formula  space group  functional  result
Lu2CdSe4  Fd-3m  PBEsol  conventional cell volume (56 atoms) 1501 Å³
rock-salt rubidium fluoride  Fm-3m, no. 225  PET-MAD-S 1.6 (machine-learned potential)  conventional cell volume 177.8 Å³; number of atoms in the cell 8
La1 Zr35  P-6m2, no. 187  r2SCAN  conventional cell volume (36 atoms) 855.4 Å³; volume per atom 23.76 Å³
Hf1 Mg1 S4 Tl2  I-42m, no. 121  r2SCAN+rVV10  conventional cell volume 400.6 Å³; number of formula units Z 2
In1 N2 Y1  P-4m2, no. 115  PET-OMat-S+D3(BJ) (machine-learned potential)  conventional cell volume (4 atoms) 67.55 Å³
Au2 Sb1 Sc1  P4/mmm, no. 123  r2SCAN  conventional cell volume (4 atoms) 79.51 Å³
B1 Rh2 Ru1 Zr1  P4/mmm, no. 123  MACE-MPA-0 (machine-learned potential)  conventional cell volume (5 atoms) 70.32 Å³
manganese bismuth  P6<sub>3</sub>/mmc, no. 194  WC  conventional cell volume 89.86 Å³; number of formula units Z 2
Cs1 Rb3 Se2  P-4m2, no. 115  r2SCAN  conventional cell volume 271.8 Å³; number of formula units Z 1
NaCePuCl6  P42nm  r2SCAN+U  conventional cell volume (18 atoms) 562.7 Å³; volume per atom 31.26 Å³
RhAgCu6  Pmm2  r2SCAN  conventional cell volume 100.7 Å³; number of formula units Z 1
BaFCl  F-43m  PET-OMat-S (machine-learned potential)  conventional cell volume (Z = 4) 337.3 Å³